First-principles data

| Crystal | Space group | System | Functional | Remark | Result | lab value |
|---|---|---|---|---|---|---|
| BaCdS2 | Pnma | (001) surface, 20.7 Å film | DFT-HSE06 | - | calculated smallest direct gap 2.503 eV | - |
| Ir1 Sn1 U1 | P-62m | - | DFT-HSE06 | - | density of states within about 0.4 eV of the Fermi level 0.256 states/eV per atom; spin polarisation near the Fermi level 30.66 %; largest spin moment on one atom 1.970 μB | - |
| hcp Ag | P63/mmc | - | DFT-r2SCAN | - | unscreened plasma energy of free electrons 9.25 eV; lowest plasmon 3.30 eV; interband onset 1.47 eV; width of clear window above plasmon 0.00 eV; plasmonic quality −ε1/ε2 at 633 nm 5.7; sunlight absorbed by an opaque piece 9 % | Ag (Fm-3m): plasma energy = 8.81 eV |
| F1 Nd1 Se1 | P4/nmm | - | r2SCAN+D4 | - | density 6.94 g/cm³; energy above competing phases -14 meV/atom | - |
| SrAg2GeSe2S2 | C2 | - | DFT-r2SCAN | - | field gradient Vzz (Sr) -2.95 ×10²¹ V/m²; field gradient's asymmetry (Sr) 0.44; quadrupole coupling size (Sr) 21.8 MHz; highest NQR line (Sr) 3.57 MHz; field gradient Vzz (Ge) -1.94 ×10²¹ V/m²; field gradient's asymmetry (Ge) 0.21 | - |
| BiSb3O9 | P21/m | W on Sb's site, site 2a at 0 0 0 | DD-RSH-CAM | - | transition level above valence band (+1/0) 3.71 eV | - |
| SrAl2C2 | P-3m1 | +1.6% biaxial strain in the (0001) plane | DFT-r2SCAN | - | energy relative to the unstrained cell 6.493 meV/atom; mean in-plane stress, positive in tension 4.506 GPa | - |
| Al1 Mg7 | Fm-3m | - | DFT-r2SCAN | - | states at the Fermi level per eV per atom of its element (Al 3p) 0.55 | - |
| Fe6 Ti2 W5 | R-3m | - | DFT-r2SCAN | - | bulk modulus 208 GPa | - |
| O2 Si1 | I-43m | - | DFT-r2SCAN | - | bulk modulus 20 GPa | O2 Si1 (phase not stated): bulk modulus = 37.8 GPa (298 K, crystalline, molar volume 22.69 cm3) |
| Ba1 N1 O2 Ta1 | P4/mmm | - | r2SCAN + SOC | The undoped crystal's own electrons and holes change the coefficient by 10 μV/K or more up to 10¹⁹ per cm³ at 900 K, and the second set's often at heavier doping and lower temperature too. Those values hang on the gap, and on giving electrons and holes the same relaxation time. r2SCAN usually makes a gap too narrow. HSE06 gives these bands a gap of 1.43 eV | undoped Seebeck coefficient (300 K) 72 μV/K; undoped Seebeck coefficient (600 K) 37 μV/K; undoped Seebeck coefficient (900 K) -6 μV/K | - |
| CsNbF6 | R-3 | - | r2SCAN shifted to the HSE06 gap | - | refractive index at 589 nm (across c) 1.54; refractive index at 589 nm (along c) 1.55 | - |